Computed values

r2SCAN+U run on Zn2V3O8 (space group C2/m), at 300 K finished: wavenumber below which modes carry 50% of the heat in a polycrystal with 100 nm grains = 79 cm^-1, wavenumber below which modes carry 90% of the heat in a polycrystal with 100 nm grains = 294 cm^-1
r2SCAN+U+rVV10 run on triclinic C₁₂H₁₈MnO₁₄S₂ (space group P1̄, #2) finished: Vzz(Mn) = -3.47 ×10²¹ V/m², EFG asymmetry parameter η at the Mn site = 0.36, magnitude of e²qQ/h at the Mn site = 27.7 MHz, highest Mn NQR frequency = 8.10 MHz, Vzz(S) = 15.2 ×10²¹ V/m², EFG asymmetry parameter η at the S site = 0.27
r2SCAN+rVV10 with HSE06 band edges run on triclinic K₃AlP₂ (space group P1̄, #2), nickel substituting for aluminum, site 2i at 0.35 0.22 0.57 (remark: further charges may be stable) finished: emission FWHM at room temperature for electron capture in charge state 0 = 0.36 eV
DFT (r2SCAN) run on CaLa2Pd2 (space group P4/mbm) finished: C11 = 59.3 GPa, C12 = 53.9 GPa, C13 = 48.2 GPa, C33 = 81.0 GPa, C44 = 16.3 GPa, C66 = 18.3 GPa
DFT (r2SCAN) run on orthorhombic LaRhPtAl₅ (space group Imm2, #44) finished: partial DOS of La 5d states at EF per eV and La atom = 0.41, partial DOS of La 4f states at EF per eV and La atom = 0.091, partial DOS of Rh 4d states at EF per eV and Rh atom = 0.33, partial DOS of Pt 5d states at EF per eV and Pt atom = 0.15, partial DOS of Al 3p states at EF per eV and Al atom = 0.23
r2SCAN shifted to the HSE06 gap run on trigonal LiAgTcF₆ (space group P3̄1c, #163) finished: ordinary index no at 589 nm (E ⊥ c) = 1.65, refractive index nc at 589 nm = 1.66
r2SCAN+SOC run on monoclinic Ba₈RhPtAg₂ (space group P2/m, #10), neutral native rhodium interstitial, 24-atom cell finished: density of states within about 0.4 eV of the Fermi energy = 0.606 states/eV per atom
DFT (r2SCAN) run on orthorhombic Cr₅Mn (space group Cmmm, #65) finished: G = 84.7 GPa, elastic modulus = 186 GPa, transverse contraction ratio = 0.10, density = 6.53 g/cm^3, K = 75.9 GPa, universal elastic anisotropy index = 0.71